At the r2SCAN+rVV10 level, tetragonal Pb2TlNb5Te2 in P4/mmm shows a volume of the conventional unit cell (10 atoms) of 235.8 Å³.
At the r2SCAN+D4 level, Mo7S13 in Pmma shows a unit cell volume of 744.4 Å³ and a number of formula units Z of 2.
At the r2SCAN level, SrAuAs in I41md shows a conventional cell volume (12 atoms) of 301.1 Å³ and a volume per atom of 25.09 Å³.
According to PBEsol, Ga3PAsSb in Cmc21 has a cell volume of 564.7 Å³ and a number of formula units Z of 4.